Computed values

With r2SCAN, we obtain for ScCu2Al2 (I4/mmm) a density of states at the Fermi energy of 0.47 per eV per atom. With PBEsol, we obtain for YLiS2 (R-3m) a lowest zone-centre optic mode frequency (negative when imaginary) of 161.8 cm^-1, a direction-averaged optical dielectric constant of 6.171, a directionally averaged long-wavelength refractive index of 2.484 and a Δn (ne − no) of -0.222. Calculations on ordered Mg0.5Zn0.5S (I-42d) with r²SCAN shifted to the HSE06 gap yield a refractive index at 589 nm (E ⊥ c) of 2.19 and a n (E ∥ c, λ = 589 nm) of 2.20. With r2SCAN, we obtain for Li8N2Se (I4_1md) a per-axis rms displacement of Li atoms from equilibrium at 0 K of 0.089 Å, a per-axis rms displacement of N atoms from equilibrium at 0 K of 0.060 Å and a per-axis rms displacement of Se atoms from equilibrium at 0 K of 0.049 Å.